First-principles data

## C10H20CaN2O8S2 (#2)
r2SCAN+rVV10 results
modulus of elasticity in shear: 10.8 GPa
Young's modulus: 28.1 GPa
lateral contraction ratio ν: 0.29
crystallographic density D_x: 1.72 g/cm^3
bulk modulus B: 17.8 GPa
universal anisotropy index (5G_V/G_R + K_V/K_R − 6): 8.5

## BiInSe2 (R3m)
r2SCAN+rVV10 results
modulus of elasticity in shear: 13.9 GPa
Young's modulus: 36.0 GPa
lateral contraction ratio ν: 0.30
crystallographic density D_x: 6.84 g/cm^3
bulk modulus B: 28.7 GPa
universal anisotropy index (5G_V/G_R + K_V/K_R − 6): 0.23

## BiNiSe (#198)
r2SCAN results
modulus of elasticity in shear: 46.1 GPa
Young's modulus: 118 GPa
lateral contraction ratio ν: 0.28
crystallographic density D_x: 9.57 g/cm^3
bulk modulus B: 90.1 GPa
universal anisotropy index (5G_V/G_R + K_V/K_R − 6): 0.06

## BaMg4In2 (#166)
r2SCAN results
modulus of elasticity in shear: 17.9 GPa
Young's modulus: 45.9 GPa
lateral contraction ratio ν: 0.28
crystallographic density D_x: 3.91 g/cm^3
bulk modulus B: 34.5 GPa
universal anisotropy index (5G_V/G_R + K_V/K_R − 6): 2.8

## Li4(OH)3Cl (#11)
r2SCAN+rVV10 results
modulus of elasticity in shear: 13 GPa
Young's modulus: 33 GPa

## Sr3AlSb3 (#64)
r2SCAN+rVV10 results
modulus of elasticity in shear: 21.2 GPa
Young's modulus: 53.9 GPa
lateral contraction ratio ν: 0.27
crystallographic density D_x: 4.56 g/cm^3
bulk modulus B: 38.7 GPa
universal anisotropy index (5G_V/G_R + K_V/K_R − 6): 0.14
measured: density = 4.68 g/cm³ (orthorhombic, directly measured density), bulk modulus = 34.2 GPa (speed of sound)

## Ti6O11 (#12)
r2SCAN results
modulus of elasticity in shear: 42 GPa
Young's modulus: 109 GPa

## Be2GeSiAs4 (#7)
r2SCAN+rVV10 results
modulus of elasticity in shear: 61 GPa
Young's modulus: 146 GPa